DFT results

With r2SCAN, we obtain for Fe2AgAl3 (P4/mmm) an energy above the ground-state hull of 66 meV per atom, a cohesive energy per atom of 3.98 eV atom⁻¹, a density of states at the Fermi level of 0.48 per eV per atom, a band value of the electronic specific heat coefficient of 6.78 mJ/(mol K²) and a theoretical density of 6.20 g/cc.

With r2SCAN+rVV10, we obtain for Cu2ZnAlTe4 (I-42m, No. 121) an energy above the ground-state hull of 14 meV per atom, a cohesive energy per atom of 3.30 eV atom⁻¹, a density of states at the Fermi level of 0.51 per eV per atom, a band value of the electronic specific heat coefficient of 9.60 mJ/(mol K²), a theoretical density of 5.68 g/cc and a SOC-corrected formation energy of -0.330 eV atom⁻¹.

With r2SCAN+DMFT at 600 K with a fixed double counting, we obtain for cobalt monosilicide (CoSi) (P2_1/c, No. 14) (double counting: fixed, bands: r2scan, kelvin: 600) a relative DMFT spectral weight of the magnetic ions at the poorer gap edge (taken as 0 for no gap or a gap set by a wide band) of 0.00 % and an electronic heat capacity coefficient by DMFT of 0.6 mJ/(mol K²). As measured, CoSi (P213) has a Sommerfeld coefficient of 1.3 mJ/(mol K²).

Calculations on Th2Fe2In (Cmmm) with r2SCAN yield an energy above the ground-state hull of 57 meV per atom, a cohesive energy per atom of 4.84 eV atom⁻¹, a density of states at the Fermi level of 0.83 per eV per atom, a band value of the electronic specific heat coefficient of 9.75 mJ/(mol K²), a theoretical density of 9.87 g/cc and a SOC-corrected formation energy of -0.136 eV atom⁻¹.